First-principles data

Q: What does Hartree-Fock give for Mg2CdHg4Te7 (R3m)?
A: The theoretical maximum bandgap in the neighbourhood of the Fermi energy is 6.083 eV and the theoretical E_gap (HOMO-LUMO) is 6.083 eV.

Q: What does DFT-r2SCAN give for Lu2ZnGa2O7 (P63mc)?
A: The ρ_calc is 7.73 g/cc, the energy above the lowest-energy combination of other phases is 42 meV atom⁻¹ and the cohesive energy (E_coh) is 5.71 eV/atom.

Task: estimate the DFT-r2SCAN result for Cs2NaAu3(CN)6 (P63/mmc).
Answer: ΔE_hull 104 meV atom⁻¹, cohesive energy (E_coh) 4.98 eV/atom, ρ_calc 4.44 g/cc and heat of formation with spin-orbit effects included -0.140 eV/atom

Task: estimate the DFT-r2SCAN result for MnCoP2 (Pmc21).
Answer: Mn 3d PDOS at EF (states/eV/Mn atom) 0.72, Co 3d PDOS at EF (states/eV/Co atom) 0.59 and P 3p PDOS at EF (states/eV/P atom) 0.11

Task: estimate the DFT-HSE06 result for MoZr2N (Immm).
Answer: theoretical VBM–CBM gap 0.0 eV

Q: What does DFT-r2SCAN give for La8MgGa2 (Immm)?
A: The modulus of the gallium nuclear quadrupole coupling e²Qq/h is 12.5 MHz and the highest Ga NQR frequency is 6.45 MHz.

Q: What does r2SCAN+rVV10 give for HgBeTe2 (Cm)?
A: The bulk modulus K is 51 GPa.

Task: estimate the DFT-r2SCAN result for Mg17CuAl11 (Cm).
Answer: g(EF) 0.31 per eV per atom

Task: estimate the DFT-r2SCAN result for ZnNi2SbO6 (R3).
Answer: rigidity modulus 69 GPa and Young's modulus 185 GPa

Q: What does r2SCAN+rVV10 give for WMoSe2S2 (P-3m1) (temperature: 600 K)?
A: The κL along a in a single 100 nm grain is 22 W m-1 K-1, the phonon thermal conductivity in the b direction inside one 100 nm grain is 22 W m-1 K-1 and the lattice thermal conductivity along the c axis within a single 100 nm grain is 0.46 W m-1 K-1.

Q: What does DFT-r2SCAN give for W5Mo7 (C2/m)?
A: The theoretical band gap with SOC is 0.00 eV.

Q: What does r2SCAN+rVV10 give for UP2S7 (Fddd) (temperature: 300 K)?
A: The upper cut-off frequency enclosing 50% of the integrated spectral thermal conductivity κ(ω) is 24 cm^-1 and the upper cut-off frequency enclosing 90% of the integrated spectral thermal conductivity κ(ω) is 56 cm^-1.

Q: What does DFT-PBEsol give for ScInAuAl (Pmmm) (cell parameters taken from ScInGaAl)?
A: The lowest q = 0 optical phonon frequency ν_opt (minus sign if imaginary) is 58.51 cm^-1.

Q: What does r2SCAN+rVV10 give for CsSrAsCl6 (P312)?
A: The average Bader volume per Cs atom is 39.4 Å3, the average Bader volume per Sr atom is 19.0 Å3, the average Bader volume per As atom is 14.0 Å3 and the average Bader volume per Cl atom is 35.0 Å3.

Q: What does DFT-r2SCAN give for perovskite SrIrO3?
A: The Ir–O nearest-neighbor distance is 2.02 Å and the Sr–O nearest-neighbor distance is 2.43 Å.

Q: What does DFT-r2SCAN give for zircon LuVO4?
A: The single-axis rms displacement u_rms (Lu, 0 K) is 0.030 Å, the single-axis rms displacement u_rms (V, 0 K) is 0.036 Å and the single-axis rms displacement u_rms (O, 0 K) is 0.060 Å.